Within r2SCAN, monoclinic Zr2CuN3 [P21/m, No. 11] is found to have a cell volume of 148.8 Å³, a number of atoms in the cell of 12 and a volume per atom of 12.40 Å³.
tetragonal V2ZrHfGe2 [I4mm, No. 107] was studied in r2SCAN, where its cell volume V equals 199.9 Å³ and its number of formula units Z equals 2.
trigonal Sc2YN3 [P-3m1, No. 164] was studied in PBE, where its unit cell volume equals 75.50 Å³, its number of atoms in the cell equals 6 and its volume per atom equals 12.58 Å³.
Within PBEsol, tetragonal ordered CaTi0.5Zr0.5O3 [P4/mmm, No. 123] is found to have a conventional cell volume of 125.2 Å³, a number of atoms in the cell of 10 and a volume per atom of 12.52 Å³.
KLiO [Cmce] was studied in r2SCAN, where its unit cell volume (Z = 8) equals 380.6 Å³ and its volume per atom equals 15.86 Å³.
Within r2SCAN, hexagonal ordered Ta0.5Nb0.5B [P-6m2, No. 187] is found to have a conventional cell volume (4 atoms) of 58.47 Å³.
Within PET-OMat-S (machine-learned potential), rhombohedral Co3WSi4 [R3, No. 146] is found to have a unit cell volume (hexagonal axes) of 292.8 Å³ and a number of atoms in the cell of 24.
Within SevenNet-0+D3(BJ) (machine-learned potential), rhombohedral AlInO3 [R3c, No. 161] is found to have a cell volume V (hexagonal axes, 30 atoms) of 309.8 Å³.
tetragonal AgLaAsF [P4/nmm, No. 129] was studied in PBEsol, where its unit cell volume equals 147.9 Å³ and its number of formula units Z equals 2.
Within SevenNet-l3i5 (machine-learned potential), trigonal ZnCd2S2Se [P3m1, No. 156] is found to have a volume of the conventional unit cell (6 atoms) of 151.8 Å³.
Within PBEsol, Ni2Si [I4/mmm] is found to have a cell volume V (6 atoms) of 72.54 Å³ and a volume per atom of 12.09 Å³.
rhombohedral BiBa2Rb2I3 [R-3m, No. 166] was studied in r²SCAN+rVV10, where its unit cell volume (hexagonal axes, 24 atoms) equals 1135 Å³.
Within r²SCAN+rVV10, triclinic Cd2P2O7 [P-1, No. 2] is found to have a conventional cell volume of 261.8 Å³ and a number of atoms in the cell of 22.
Within SevenNet-0 (machine-learned potential), tetragonal ScAgCs2Cl6 [P4/mmm, No. 123] is found to have a volume of the unit cell of 309.6 Å³, a number of formula units Z of 1 and a volume per atom of 30.96 Å³.
Within r2SCAN, tetragonal Sn2TiMnLa [I-4m2, No. 119] (remark: doubtful) is found to have a unit cell volume (10 atoms) of 242.8 Å³.
Within mBEEF, CdZnSnSe4 [I-4] is found to have a unit cell volume (Z = 2) of 398.9 Å³.
orthorhombic AgCNS [Pnnm, No. 58] was studied in PBEsol, where its unit cell volume (Z = 4) equals 313.2 Å³.
Within PBEsol, cubic NbC is found to have a volume of the conventional unit cell (Z = 4) of 87.70 Å³.
Within r²SCAN+rVV10, orthorhombic Mn2Cd3Mg3Te8 [Pmn21, No. 31] is found to have a cell volume of 1074 Å³, a number of formula units Z of 2 and a volume per atom of 33.56 Å³.
Within SevenNet-l3i5 (machine-learned potential), tetragonal Cd2GeSiP4 [I-4, No. 82] is found to have a conventional cell volume of 359.7 Å³ and a number of formula units Z of 2.
CoBO3 [C2/c] was studied in r2SCAN, where its conventional cell volume (Z = 8) equals 297.2 Å³ and its volume per atom equals 7.430 Å³.
cubic Pd3YbB [Pm-3m, No. 221] was studied in PET-OMat-S (machine-learned potential), where its conventional cell volume equals 78.43 Å³ and its number of atoms in the cell equals 5.
Within r2SCAN, Sc4PdPt2 [R-3m] is found to have a unit-cell volume (hexagonal axes, 21 atoms) of 410.1 Å³ and a volume per atom of 19.53 Å³.
Within HSE06, orthorhombic MgSbAs [I212121, No. 24] is found to have a unit cell volume of 326.1 Å³ and a number of formula units Z of 4.